| crystal | symmetry | theory | result |
|---|---|---|---|
| As3 Cs1 Mn1 O9 | R3 | PBE+U | volume of the conventional unit cell (hexagonal axes, 42 atoms) 838.3 Å³ |
| Ca3 F8 Pb1 | Cmmm | DFT-PBEsol | volume of the conventional unit cell (Z = 2) 343.8 Å³ |
| Cd2 Mg3 Pd4 | P3̄m1 | DFT-PBEsol | volume of the conventional unit cell (9 atoms) 148.0 Å³ |
| ZnSbO3F | Immm | r2SCAN+rVV10 | volume of the conventional unit cell (Z = 12) 808.6 Å³ |